Calculated properties

crystal & space group & system & method & remark & result \\
\hline
film of monoclinic Al$_{2}$O$_{3}$(100) on tetragonal Si$_{3}$Ge(210) [diamond structure (310)] & - & - & r2SCAN+rVV10 with HSE06 band edges & - & valence band offset E$_{v}$(Al$_{2}$O$_{3}$) − E$_{v}$(Si$_{3}$Ge) -3.96 eV; conduction band offset E$_{c}$(Al$_{2}$O$_{3}$) − E$_{c}$(Si$_{3}$Ge) 1.86 eV \\
CoIr5 & Cmmm & - & r2SCAN & - & density of states at the Fermi energy including spin-orbit interaction 0.84 per eV per atom; cohesive energy per atom with spin-orbit coupling (SOC) 6.09 eV atom⁻¹ \\
tetragonal Cu$_{3}$SnO$_{4}$ & I$\bar{4}$2m & - & r2SCAN+U & - & Drude plasma energy ħΩ_p 0.78 eV; Fermi-surface rms average of v$_{F}$ 1.31 ×10⁵ m/s; ρ$_{0}$ × λ 130 ×10⁻¹⁶ Ω m²; minimum plasma energy ħω_p 0.62 eV; maximum Drude plasma frequency 0.84 eV; figure of merit ρλ along the optimal transport axis 109 ×10⁻¹⁶ Ω m² \\
tetragonal Cd$_{2}$SnSiAs$_{4}$ & I$\bar{4}$2m & ε_[100] = +2.4%, uniaxial & r2SCAN & without LO-TO splitting & highest Γ-point phonon frequency 385 cm-1 \\
PbZrO3 & Pnma & - & r2SCAN & - & Pb 6s electron count per atom (filled states) 1.9; mean energy of the filled lead 6s states measured from the valence band edge -5.74 eV; Pb 6p electron count per atom (filled states) 0.9; mean energy of the filled lead 6p states measured from the valence band edge -3.24 eV; Zr 4d electron count per atom (filled states) 1.8; mean energy of the filled zirconium 4d states measured from the valence band edge -3.47 eV \\
cubic Y$_{4}$Pd$_{6}$Pt$_{7}$ & Im$\bar{3}$m & - & r2SCAN & - & density of states at the Fermi energy including spin-orbit interaction 0.35 per eV per atom \\
BaSrSn4 & P2/m & - & r2SCAN & - & ρ × λ (worst axis) 586 ×10⁻¹⁶ Ω m² \\
Ru$_{2}$Ni$_{2}$La$_{2}$PbSrO$_{12}$ & P$\bar{1}$, No. 2 & - & r2SCAN & - & ρ$_{calc}$ 7.42 g cm⁻³; decomposition energy (negative if stable) 7 meV/atom; cohesive energy 5.51 eV atom⁻¹; N(E$_{F}$) 0.00 per eV per atom \\
TiN on an InAlAs$_{2}$(110) substrate & - & - & r2SCAN with HSE06 band edges & this method failed a lab check: a barrier's change between two contacts on one III–V crystal; this method failed a lab check: a barrier's change between two nitrides or other such compounds on Si or Ge & φ$_{Bn}$ 0.36 eV; φ$_{Bp}$ 1.00 eV \\
CaNi2Si & P63/mmc & - & r2SCAN & - & ħω_ph at 50% of cumulative ρ(77 K) 17 meV \\
lukechangite-(Ce) (Na$_{3}$Ce$_{2}$(CO$_{3}$)$_{4}$F) & - & - & r2SCAN+U & - & F-site V$_{zz}$ 3.56 ×10²¹ V/m²; EFG asymmetry parameter η at the F site 0.00 \\
MnAu2Cl8 & C2/c & - & r2SCAN+U+rVV10 & - & largest spin magnetic moment in an atom-centered sphere 4.49 Bohr magnetons \\
tetragonal Ti$_{8}$In & I4/mmm & - & r2SCAN & - & d ln M/d ln V 13.5; bulk modulus under hydrostatic loading 103 GPa \\
Ga8SbAs7 & F-43m & Sb on Ga's site, site 16e at 0.62 0.62 0.62 & DD-RSH-CAM & further charges may be stable & emission linewidth at 300 K for hole capture by the +1 charge state 0.24 eV \\
ML MoSe$_{2}$/TiSe$_{2}$ & - & - & r2SCAN+rVV10 & - & unrelaxed separation energy per unit area 0.287 J/m^2; interlayer distance 3.43 Å; contact work function 5.48 eV; vacuum level shift on adding the 2D layer -0.129 eV \\
tetragonal Ag$_{2}$Sn & I4/mmm & - & r2SCAN & - & density of states at the Fermi level 0.31 per eV per atom \\
TbIr3B2 & P6/mmm & - & r2SCAN + spin-orbit coupling & The undoped crystal's own electrons and holes change the coefficient by 10 μV/K or more up to 10²¹ per cm³ at 300 K, up to 10²¹ at 600 K and up to 10²¹ at 900 K, and the second set's often at heavier doping and lower temperature too. Those values, of which some even have their sign reversed, hang on the overlap, and on giving electrons and holes the same relaxation time. r2SCAN can close a real gap. In the DFT code and without spin-orbit coupling, HSE06 gives these bands no gap & intrinsic Seebeck coefficient at 300 K with DOS scattering -9 uV/K; intrinsic Seebeck coefficient at 600 K with DOS scattering -15 uV/K; intrinsic Seebeck coefficient at 900 K with DOS scattering -21 uV/K \\
Hf2PTe2 & R-3m & on the lattice of Hf2PSe2 & HSE06+D3(BJ) & - & mean density of states in a window of roughly ±0.2 eV centred on E$_{F}$ 0.293 states/eV per atom \\
monoclinic SrBi$_{2}$F$_{8}$ & C2/m & p-type conduction & HSE06 + spin-orbit coupling & - & thermoelectric power at 900 K and a carrier density of 1e+18 cm⁻³ 752 uV/K; thermoelectric power at 900 K and a carrier density of 1e+19 cm⁻³ 554 uV/K; thermoelectric power at 900 K and a carrier density of 1e+20 cm⁻³ 356 uV/K; thermoelectric power at 900 K and a carrier density of 1e+21 cm⁻³ 164 uV/K \\
tetragonal Ba$_{3}$Sc$_{2}$H$_{2}$O$_{5}$ & I4/mmm & - & r2SCAN & - & vibrational free energy F$_{vib}$ at T = 50 K 62 meV/atom; vibrational free energy F$_{vib}$ at T = 100 K 60 meV/atom; vibrational free energy F$_{vib}$ at T = 200 K 48 meV/atom; vibrational free energy F$_{vib}$ at T = 298 K 28 meV/atom; vibrational free energy F$_{vib}$ at T = 600 K -68 meV/atom; vibrational free energy F$_{vib}$ at T = 1000 K -252 meV/atom \\
cubic PbLa$_{2}$O$_{4}$ & Fd$\bar{3}$m & at the lattice parameters of BaLa$_{2}$O$_{4}$ & HSE06 & - & calculated lowest direct band-gap energy E$_{dir}$ 4.116 eV \\
monoclinic Ba$_{2}$GeTe$_{2}$Se$_{2}$ & P2$_{1}$/m & substitutional Fe impurity at the Ge site (FeGe) & r2SCAN+rVV10 with HSE06 band edges & - & zero-phonon line for electron capture in charge state 0 0.99 eV; Franck–Condon relaxation energy on electron trapping by the 0 charge state 0.26 eV; ⟨ħω⟩ (e⁻ capture, initial q = 0) 19 meV; lower limit of the Huang-Rhys parameter for electron capture at q = 0 13.6; configuration-coordinate crossing-point barrier for electron capture by the 0 charge state 0.50 eV; emission peak energy for radiative electron capture in charge state 0 0.73 eV \\
monoclinic InSbO$_{4}$ & P2$_{1}$/c & 300 K & r2SCAN & - & a-axis lattice thermal conductivity of a single 100 nm grain 11 W/mK; intragrain lattice thermal conductivity along b for a grain size of 100 nm 11 W/mK; κ$_{L}$ ∥ c (within one 100 nm grain) 12 W/mK \\
monoclinic MgTi$_{2}$O$_{2}$(PO$_{4}$)$_{2}$ & P2$_{1}$/c & - & r2SCAN & - & hole mass 5° off the a-axis 2.0 m0; hole effective mass at 5° from the c* axis 5.7 m0; b-axis hole mass m$_{h}$,b 5.9 m0 \\